Compound	Space group	Case	Method	Remark	Result
trigonal Sr3Cu2Cd2Sb4	P-3m1, no. 164	-	r2SCAN+rVV10	-	nearest-neighbour bond length d(Cu–Sb) 2.65 Å; nearest-neighbour bond length d(Cd–Sb) 2.83 Å; nearest-neighbour bond length d(Sr–Sb) 3.32 Å
LaAg2Cl5	C2/c	-	r2SCAN+rVV10	-	density-of-states mass of conduction electrons 0.60 m0; effective density of states at the conduction band edge at room temperature 1.2e+19 per cm³; energy of the next conduction band above the lowest one 0.11 eV; effective mass of holes 3.3 m0; hole DOS mass mdh 3.2 m0; effective density of states for holes at room temperature 1.4e+20 per cm³
hexagonal LuNiAl	P-62m, no. 189	-	r²SCAN	-	bulk elastic modulus 109 GPa
UScPo3	Cmcm	-	r2SCAN+rVV10	Two compounds that might be among its lowest competing phases, U11Po20 (structure by analogy, space group P4, with 31 atoms in its primitive cell) and U8ScPo17 (structure by analogy, space group C2/m, with 26 atoms in its primitive cell), went uncalculated, so the energy above the hull may be too low	energy above the ground-state hull 0.0 meV/atom
tetragonal BaTe3	P-421m, no. 113	I incorporated on the Te sublattice (ITe), site 4e at 0.2 0.7 0.5	r2SCAN+rVV10 with HSE06 band edges	further charges may be stable	spectral width of the emission at room temperature (h⁺ capture, initial q = 0) 0.34 eV
SrZrSi2O7	P21/c	-	r²SCAN	-	Si a-axis RMS displacement at 298 K 0.066 Å; b-axis RMS displacement of Si at 298 K 0.072 Å; r.m.s. amplitude of thermal vibration of Si along the c-axis at T = 298 K 0.066 Å; O a-axis RMS displacement at 298 K 0.094 Å; b-axis RMS displacement of O at 298 K 0.093 Å; r.m.s. amplitude of thermal vibration of O along the c-axis at T = 298 K 0.089 Å
Pb2MgSnCl8	P2/m	-	r2SCAN shifted to the HSE06 gap + SOC	-	E_onset (direct absorption, α = 1/μm) 3.47 eV; calculated optical absorption onset relative to Eg 0.25 eV; E_onset (direct absorption, α = 10/μm) 3.66 eV; coefficient of direct absorption for 589 nm light 0.00 per μm; ideal solar cell efficiency for a 0.5 μm thick absorber with direct absorption only 1.2 %
hexagonal TbCd3	P63/mmc, no. 194	(21-30) facet	r²SCAN	-	surface formation energy 0.97 J/m2
hexagonal SrScSi4N7	P63mc, no. 186	-	r²SCAN	-	VB1–VB2 splitting 0.30 eV
orthorhombic TmCoGe	Pnma, no. 62	-	r²SCAN	-	Drude plasma frequency 1.45 eV; Fermi velocity vF (rms) 1.89 ×10⁵ m/s; ρ0 × λ 50.9 ×10⁻¹⁶ Ω m²; min. plasma freq. 1.44 eV; Drude plasma energy (maximum over directions) 1.47 eV; ρ × λ (best axis) 48.3 ×10⁻¹⁶ Ω m²
orthorhombic RhGeTe	Pbca, no. 61	F incorporated on the Te sublattice (FTe), in the growth that favours it most	r2SCAN with HSE06 band edges	further charges may be stable	ΔHf (EF = E_VBM + Eg/2) 1.70 eV
PrCd(100) deposited on K2MgH4(001), coincidence cell 2	-	-	r2SCAN+rVV10	this method failed a lab check: work of separation	work of separation (WoS) 0.724 J/m2
tetragonal LaRhPtAl2	P4/nmm, no. 129	-	r²SCAN	-	real part of the dielectric function at 633 nm -2.3; imaginary permittivity ε″ at 633 nm 16
orthorhombic FrMgAlF6	Imma, no. 74	-	r2SCAN shifted to the HSE06 gap + SOC	-	refractive index na at 589 nm 1.48; RI at 589 nm (along b) 1.47; refractive index along the c axis at 589 nm 1.47
rhombohedral K2U3SnS8	R3m, no. 160	-	r2SCAN+rVV10	-	energy above the ground-state hull 89 meV/atom; cohesive energy of the solid 4.93 eV per atom; ρ 4.49 g/cm³; DFT+SOC formation energy -1.506 eV per atom
tetragonal AgHg2AlS4	I-42m, no. 121	S vacancy (VS), in the growth that favours it most	r2SCAN with HSE06 band edges	further charges may be stable	energy of formation for net charge +2 with the electron chemical potential at the VBM -0.30 eV; energy of formation for net charge 0 with the electron chemical potential at the VBM 1.40 eV
cubic Hf2Pd	Fd-3m, no. 227	-	r²SCAN	-	hafnium 5d occupation number per atom 2.9; Hf 5d-band center vs. EF (occupied states) -2.12 eV; palladium 4d occupation number per atom 9.1; Pd 4d-band center vs. EF (occupied states) -4.20 eV
Pt(100) deposited on CsCl(110)	-	-	r2SCAN+rVV10	-	shortest interfacial contact distance 2.51 Å; interface dipole barrier 2.97 eV
orthorhombic Y4BTe3	Cmmm, no. 65	-	r2SCAN+rVV10	-	reflectivity (450 nm) 28 %; reflectivity (550 nm) 25 %; reflectivity (633 nm) 28 %; reflectivity (650 nm) 29 %
Mg2InAl	I4/mmm	-	r²SCAN	-	mean atomic volume 20.7 A^3/atom
Cu2Ga2Te3S	C2	electrons	r2SCAN + SOC	The undoped crystal's own electrons and holes change the coefficient by 10 μV/K or more up to 10¹⁸ per cm³ at 900 K, and the second set's often at heavier doping and lower temperature too. Those values hang on the gap, and on giving electrons and holes the same relaxation time. r2SCAN usually makes a gap too narrow. HSE06 gives these bands a gap of 1.36 eV	(PF/τ)_max (300 K, abs(S) ≥ 100 μV/K) 4.6 ×10¹⁰ W/(m K² s); (PF/τ)_max (600 K, abs(S) ≥ 100 μV/K) 18 ×10¹⁰ W/(m K² s); (PF/τ)_max (900 K, abs(S) ≥ 100 μV/K) 44 ×10¹⁰ W/(m K² s)
monoclinic Cs4AgAuP2	C2/m, no. 12	-	HSE	-	calculated minimum direct band gap 1.45 eV; calculated band-gap energy (incl. SOC) 1.39 eV; calculated direct band gap with SOC 1.42 eV
triclinic C23H24Cl2CoN5O2P	P1, no. 1	-	r2SCAN+rVV10	-	energy above the ground-state hull 217 meV/atom; cohesive energy of the solid 4.90 eV per atom; ρ 1.59 g/cm³
rhombohedral Mn3PtTe8	R-3m, no. 166	-	r2SCAN+rVV10	-	Drude plasma frequency 3.13 eV; Fermi velocity vF (rms) 5.06 ×10⁵ m/s; ρ0 × λ 26.4 ×10⁻¹⁶ Ω m²; min. plasma freq. 2.82 eV; Drude plasma energy (maximum over directions) 3.28 eV; ρ × λ (best axis) 24.4 ×10⁻¹⁶ Ω m²
La4Pt3Ag	Pmm2	-	r²SCAN	-	modulus of rigidity (G) 18.3 GPa; Young's modulus 51.1 GPa; ν 0.39; ρ 9.94 g/cm³; bulk modulus of elasticity 78.2 GPa; universal anisotropy index A^U 0.78
monoclinic KAlS2	C2, no. 5	-	PET-MAD-S 1.6 (machine-learned potential)	-	formation energy from the elements -1.51 eV per atom
rhombohedral CuMnTeS	R3m, no. 160	-	r²SCAN	-	nearest-neighbour bond length d(Cu–S) 2.26 Å; nearest-neighbour bond length d(Mn–S) 2.39 Å; nearest-neighbour bond length d(Cu–Te) 2.54 Å
VCr2Ni9	P4/mmm	-	r²SCAN	-	mean Bader atomic volume of vanadium 9.0 Å³; mean Bader atomic volume of chromium 9.8 Å³; mean Bader atomic volume of nickel 11.5 Å³
tetragonal CoIr	I41/amd, no. 141	-	r²SCAN	-	saturation magnetization 0.86 T; spin polarization P at the Fermi energy -27 %
Mg2ZnAs2	P3m1	-	r²SCAN	-	bulk elastic modulus 63 GPa
trigonal Ag3Al2GaS6	P31m, no. 157	-	HSE	-	formation energy from the elements -0.70 eV per atom
monoclinic Ti6GaC3	P21/m, no. 11	-	r²SCAN	-	nearest-neighbour bond length d(Ti–C) 2.06 Å; nearest-neighbour bond length d(Ti–Ga) 2.68 Å